Calculated properties

VNCl4 in P-1 by r2SCAN+U+rVV10 -> single-crystal elastic constant C45 -0.9 GPa, single-crystal elastic constant C46 -1.1 GPa, single-crystal elastic constant C56 -3.1 GPa
rubidium thulium sulfide (RbTmS2) in R-3m, negative charge carriers (e⁻) by HSE06 hybrid DFT -> maximum power factor divided by relaxation time at 300 K 12 ×10¹⁰ W/(m K² s), maximum power factor divided by relaxation time at 600 K 33 ×10¹⁰ W/(m K² s), maximum power factor divided by relaxation time at 900 K 60 ×10¹⁰ W/(m K² s)
LaCu2Zn9 intermetallic in I41/amd by r2SCAN meta-GGA -> absorptive part of the interband relative permittivity at 3 eV 13, absorptive part of the interband relative permittivity at 5 eV 6.3
magnesium niobium nitride (Mg2NbN3) in P21/c by r2SCAN meta-GGA -> K0 169 GPa
rubidium potassium thallium chloride (RbK2TlCl4) in P2/m by r2SCAN meta-GGA -> softest optical mode frequency at q = 0 (negative if unstable) 35.81 cm⁻¹, direction-averaged optical dielectric constant 2.615, polarization-averaged long-wavelength refractive index 1.617
Y2HfAg in P4/mmm by r2SCAN meta-GGA -> color coordinate L* 81, CIE 1976 a* coordinate 1, CIELAB yellow-blue coordinate b* 11, CIELAB chroma C* 11
calcium ferrite-type NaScTiO4 by an independent-particle absorption spectrum (r2SCAN, shifted to HSE06's gap) -> photon energy at α = 1 × 10⁴ cm⁻¹ 4.32 eV, long-wavelength birefringence in the independent-particle approximation 0.131, spread of the absorption onset energy E_onset between polarisations 0.21 eV, independent-particle refractive index in the long-wavelength limit 2.07, independent-particle electronic dielectric constant 4.27, absorption coefficient at 589 nm 0.00 per μm
LaVOTe2 in C2/m by r2SCAN meta-GGA -> DOS at the Fermi level (SOC included) 0.40 per eV per atom
NaHgSbO4 in I-4 by GAM -> direction-averaged optical dielectric constant 3.579, polarization-averaged long-wavelength refractive index 1.892
TiAu4 in Pnma by PET-MAD-S 1.6 (machine-learned potential) -> K0 131 GPa
Ag2Mo3Te3O16 in C2, holes by HSE06 with spin–orbit coupling (remark: The holes are so heavy that they may hop rather than move in bands, which the calculation assumes) -> S (900 K, doping 1e+18 cm⁻³) 786 μV K⁻¹, S (900 K, doping 1e+19 cm⁻³) 587 μV K⁻¹, S (900 K, doping 1e+20 cm⁻³) 389 μV K⁻¹, S (900 K, doping 1e+21 cm⁻³) 189 μV K⁻¹
La2Ti2O5S2 in I4/mmm by r2SCAN meta-GGA -> splitting of the top two valence bands 0.00 eV
Gd6FeCl10 in P-1 by r2SCAN+rVV10 -> magnetization M 0.00 Bohr magnetons per atom
CuAuZn4 in C2/m by r2SCAN meta-GGA -> color coordinate L* 91, CIE 1976 a* coordinate -1, CIELAB yellow-blue coordinate b* 11, CIELAB chroma C* 11
hexagonal gallium sesquisulfide, under biaxial strain of +2% in the (11-20) plane, other dimensions fixed by r2SCAN meta-GGA -> softest optical mode frequency at q = 0 (negative if unstable) 43.80 cm⁻¹
alpha-zirconium oxyphosphate by r2SCAN meta-GGA -> single-crystal elastic constant C44 31.0 GPa, single-crystal elastic constant C55 58.4 GPa, single-crystal elastic constant C66 32.8 GPa, single-crystal elastic constant C15 19.9 GPa, single-crystal elastic constant C25 -9.1 GPa, single-crystal elastic constant C35 36.8 GPa